{"compound": "Sc2Ti2CBi2", "space_group": "I4/mmm", "method": "r2SCAN", "DOS at the Fermi level (SOC included) [per eV per atom]": 0.57}
{"compound": "BaRhBiAs (barium rhodium bismuth arsenide)", "space_group": "P4/nmm, No. 129", "method": "r2SCAN+rVV10", "DOS at the Fermi level (SOC included) [per eV per atom]": 0.76}
{"compound": "La₅Mg₂Sn intermetallic", "space_group": "I4/mmm, No. 139", "method": "r2SCAN", "DOS at the Fermi level (SOC included) [per eV per atom]": 1.02}
{"compound": "Ba₃Pt₂Bi₄ intermetallic", "space_group": "C2/m, No. 12", "method": "r2SCAN+rVV10", "DOS at the Fermi level (SOC included) [per eV per atom]": 0.20}
{"compound": "Pd₃Te₂ (palladium telluride)", "space_group": "Cmcm, No. 63", "method": "r2SCAN", "DOS at the Fermi level (SOC included) [per eV per atom]": 0.52}
{"compound": "La2Ni2Sb", "space_group": "P4/mbm", "method": "r2SCAN", "DOS at the Fermi level (SOC included) [per eV per atom]": 0.74}
{"compound": "Ag₄Mn₃Te₈ (silver manganese telluride)", "space_group": "R-3m, No. 166", "method": "r2SCAN+rVV10", "DOS at the Fermi level (SOC included) [per eV per atom]": 0.47}
{"compound": "Hf₂Ag₃In₂ intermetallic", "space_group": "C2/m, No. 12", "method": "r2SCAN", "DOS at the Fermi level (SOC included) [per eV per atom]": 0.55}
{"compound": "TaAu₅ intermetallic", "space_group": "C2/m, No. 12", "method": "r2SCAN", "DOS at the Fermi level (SOC included) [per eV per atom]": 0.42}
{"compound": "δ-Sb₂Te", "method": "r2SCAN+rVV10", "DOS at the Fermi level (SOC included) [per eV per atom]": 0.04}
{"compound": "Ag3ReI2Cl6", "space_group": "C2/m", "method": "r2SCAN+rVV10", "DOS at the Fermi level (SOC included) [per eV per atom]": 0.35}
{"compound": "SrNiPtSi₂ (strontium nickel platinum silicide)", "space_group": "I-4m2, No. 119", "method": "r2SCAN", "DOS at the Fermi level (SOC included) [per eV per atom]": 0.55}
{"compound": "Ti₂RhAuAl₂ intermetallic", "space_group": "P-6m2, No. 187", "method": "r2SCAN", "DOS at the Fermi level (SOC included) [per eV per atom]": 0.48}
{"compound": "Ra2Cu3O4Br2", "space_group": "I4/mmm", "method": "r2SCAN", "DOS at the Fermi level (SOC included) [per eV per atom]": 0.15}
{"compound": "TlPu₂O₂ (thallium plutonium oxide)", "space_group": "I4/mmm, No. 139", "method": "r2SCAN", "DOS at the Fermi level (SOC included) [per eV per atom]": 0.82}
{"compound": "PaS₂ (protactinium sulfide)", "space_group": "P-62m, No. 189", "method": "r2SCAN", "DOS at the Fermi level (SOC included) [per eV per atom]": 0.41}
{"compound": "Ti₈PdSi₂Sb₄", "space_group": "I-42m, No. 121", "method": "r2SCAN", "DOS at the Fermi level (SOC included) [per eV per atom]": 0.79}
{"compound": "Ag₄Au₃Zn₄ intermetallic", "space_group": "Imm2, No. 44", "method": "r2SCAN", "DOS at the Fermi level (SOC included) [per eV per atom]": 0.24}
{"compound": "AgSbTeSe", "space_group": "Cm", "method": "r2SCAN+rVV10", "DOS at the Fermi level (SOC included) [per eV per atom]": 0.02}
{"compound": "Ca₂HfPt₇P₃ (calcium hafnium platinum phosphide)", "space_group": "I-4m2, No. 119", "method": "r2SCAN", "DOS at the Fermi level (SOC included) [per eV per atom]": 0.34, "atomization energy per atom with SOC [eV per atom]": 5.43}
{"compound": "Rh₃GeBi₂", "space_group": "Cmc2₁, No. 36", "method": "r2SCAN", "DOS at the Fermi level (SOC included) [per eV per atom]": 0.49}
{"compound": "TaCoNiPt intermetallic", "space_group": "Pmmm, No. 47", "method": "r2SCAN", "DOS at the Fermi level (SOC included) [per eV per atom]": 0.18, "atomization energy per atom with SOC [eV per atom]": 5.86}
{"compound": "SrPt8P2", "space_group": "C2/m", "method": "r2SCAN", "DOS at the Fermi level (SOC included) [per eV per atom]": 0.44}
{"compound": "ordered Ta₀.₅Nb₀.₅Co₂", "space_group": "F-43m, No. 216", "method": "r2SCAN", "DOS at the Fermi level (SOC included) [per eV per atom]": 0.64, "atomization energy per atom with SOC [eV per atom]": 5.49}
{"compound": "Ca₂Rh₅B₂Sb", "space_group": "P4/mbm, No. 127", "method": "r2SCAN", "DOS at the Fermi level (SOC included) [per eV per atom]": 0.44}
{"compound": "Ta₃Mn₃N (tantalum manganese nitride)", "space_group": "I4₁md, No. 109", "method": "r2SCAN", "DOS at the Fermi level (SOC included) [per eV per atom]": 0.42, "atomization energy per atom with SOC [eV per atom]": 5.80}
{"compound": "Ti4Mo3Pt", "space_group": "Pmmm", "method": "r2SCAN", "DOS at the Fermi level (SOC included) [per eV per atom]": 1.00}
{"compound": "Ta₆MoFe intermetallic", "space_group": "I4/mmm, No. 139", "method": "r2SCAN", "DOS at the Fermi level (SOC included) [per eV per atom]": 0.71}
{"compound": "MgHfZn₁₇ intermetallic", "space_group": "R3m, No. 160", "method": "r2SCAN", "DOS at the Fermi level (SOC included) [per eV per atom]": 0.21, "atomization energy per atom with SOC [eV per atom]": 1.80}
{"compound": "CaSn3Te4", "space_group": "I4/mmm", "method": "r2SCAN+rVV10", "DOS at the Fermi level (SOC included) [per eV per atom]": 0.001}
{"compound": "UPt₂Ge₂ (uranium platinum germanide)", "space_group": "P4/nmm, No. 129", "method": "r2SCAN", "DOS at the Fermi level (SOC included) [per eV per atom]": 0.48}
{"compound": "La8GaSb5", "space_group": "I-4", "method": "r2SCAN+rVV10", "DOS at the Fermi level (SOC included) [per eV per atom]": 1.06}